monoclinic ordered CuGa₀.₅Al₀.₅SeS (C2)
functional: r2SCAN
maximum phonon frequency: 441 cm^-1
highest zone-center longitudinal optical phonon frequency: 440 cm^-1
arithmetic mean of the phonon frequencies: 201 cm^-1
Debye temperature from the first moment of the phonon density of states: 386 K
largest phonon DOS gap: 22 cm^-1
zero-point energy: 37.5 meV/atom